Calculations on hexagonal TaSi2 with PBEsol yield a unit-cell volume of 128.9 Å³ and a number of formula units Z of 3.

With r2SCAN, we obtain for K2BeSiS4 (P2/c) a unit-cell volume of 405.0 Å³ and a number of formula units Z of 2.